Co3PtSi8 (Pmmm)
functional: PET-OMat-S (machine-learned potential)
arithmetic mean of the Voigt and Reuss shear moduli: 48.59 GPa
polycrystalline Young's modulus (Hill): 132.4 GPa

trigonal ScInAlN$_{3}$ (P3m1, No. 156)
functional: PET-OMAD-S (machine-learned potential)
arithmetic mean of the Voigt and Reuss shear moduli: 119.5 GPa
polycrystalline Young's modulus (Hill): 301.2 GPa
elastic stiffness constant C$_{11}$: 388.1 GPa
elastic stiffness constant C$_{12}$: 135.9 GPa
elastic stiffness constant C$_{13}$: 101.8 GPa
elastic stiffness constant C$_{33}$: 429.7 GPa